Computed values

compound & symmetry & functional & result \\
\hline
Zn$_3$PdBa & Cmcm, No. 63 & r²SCAN & elastic constant C$_{44}$ 19.1 GPa; elastic constant C$_{55}$ 23.1 GPa; elastic constant C$_{66}$ 32.6 GPa \\
Ga$_2$Co$_3$MnV$_2$ & Pn$\bar{3}$m, No. 224 & r²SCAN & Ga 4s PDOS per atom integrated over occupied states 1.2; DOS-weighted average of E − E$_F$ over occupied Ga 4s states -8.07 eV; Ga 4p PDOS per atom integrated over occupied states 2.8; DOS-weighted average of E − E$_F$ over occupied Ga 4p states -3.95 eV \\